At the HSE06 level, VAu5 [Amm2] (remark: doubtful) shows a conventional cell volume (12 atoms) of 209.7 Å³. At the HSE06 level, the indium gallium aluminum nitride InGa3Al4N8 [P3m1] shows a volume of the unit cell of 181.6 Å³, a number of formula units Z of 1 and a volume per atom of 11.35 Å³. At the r2SCAN level, the In-Sn-Bi compound In3SnBi [P2_1/m] shows a cell volume of 286.4 Å³ and a number of atoms in the cell of 10. According to PBEsol, B5AlSb3As3 [P3m1] has a unit-cell volume (Z = 1) of 203.2 Å³. At the r2SCANh level, Ba5Ta4O15 [P-3m1] shows a cell volume V (24 atoms) of 343.2 Å³. At the PBE+U level, the calcium copper iron fluoride CaCuFeF6 [P-31c] shows a unit cell volume (18 atoms) of 249.1 Å³ and a volume per atom of 13.84 Å³. According to PBEsol, GaAlP2 [P3m1] has a volume of the conventional unit cell of 81.18 Å³ and a number of formula units Z of 1. At the r2SCAN level, the Ba-Ir-Al-Ga compound Ba2Ir2Al7Ga [P2/m] shows a unit cell volume of 259.4 Å³ and a number of formula units Z of 1. According to r2SCAN, the hafnium titanium nitride HfTi2N2 [Immm] has a unit cell volume (Z = 2) of 123.0 Å³ and a volume per atom of 12.30 Å³. At the GFN1-xTB (tight binding) level, γ-CuBr [F-43m] shows a volume of the unit cell (8 atoms) of 196.0 Å³. According to r2SCAN, the Pt-Cu-Al compound Pt12Cu3Al [P4/mmm] has a unit cell volume of 232.0 Å³, a number of atoms in the cell of 16 and a volume per atom of 14.50 Å³. According to PBEsol, Ga4P2AsSb [P3m1] has a volume of the conventional unit cell (8 atoms) of 181.9 Å³.